Pb3SSe2 (I4/mmm, #139) was studied in PET-OMat-S (machine-learned potential), where its volume of the unit cell equals 348.9 Å³, its number of formula units Z equals 2 and its volume per atom equals 29.07 Å³. Within PBE+U, KMn8O13 (R-3, #148) is found to have a volume of the conventional unit cell (hexagonal axes, Z = 3) of 764.3 Å³. Within PBE, Mg2ScO2(BO3) (P2/m, #10) is found to have a unit cell volume (18 atoms) of 185.9 Å³. Within r²SCAN, PuPt4Au (F-43m, #216) is found to have a unit-cell volume (24 atoms) of 429.4 Å³.